Sc2VPO8 (Amm2) was studied in SevenNet-0 (machine-learned potential), where its cell volume (24 atoms) equals 307.7 Å³.
Within vdW-DF-cx, YPd (Cmcm) is found to have a unit cell volume (Z = 4) of 172.8 Å³ and a volume per atom of 21.60 Å³.
triclinic PbWS4 (P1, No. 1) was studied in BEEF-vdW, where its unit cell volume (Z = 1) equals 147.7 Å³.
triclinic Sc3O5 (P-1, No. 2) was studied in DFT-r2SCAN, where its cell volume V (48 atoms) equals 551.0 Å³ and its volume per atom equals 11.48 Å³.
RhCuAl2 (P4/mmm) was studied in DFT-HSE06, where its conventional cell volume (Z = 1) equals 52.72 Å³.
monoclinic Ga2AlInSe6 (Cm, No. 8) was studied in r²SCAN+D3(BJ), where its unit cell volume equals 483.1 Å³ and its number of formula units Z equals 2.
Within PET-MAD-S 1.6 (machine-learned potential), tetragonal Au2Ag3Pd3 (P4mm, No. 99) is found to have a unit cell volume of 132.0 Å³ and a number of formula units Z of 1.
Within DFT-PBE, rhombohedral KScSe2 (R-3m, No. 166) is found to have a conventional cell volume (hexagonal axes) of 318.4 Å³ and a number of atoms in the cell of 12.